Calculated properties

Compound & Functional & VBO (film − the substrate) [eV] & CBO (film − the substrate) [eV] \\
\hline
Pnma CaZrO3(100) on Cmc21 Bi2SiO5(110) & r2SCAN+rVV10 with HSE06 band edges & -0.604 & 1.29 \\